Calculated properties

[r2SCANh] Ac₃O₄(N₃) in R3̄m: conventional cell volume (hexagonal axes, 30 atoms) = 571.2 Å³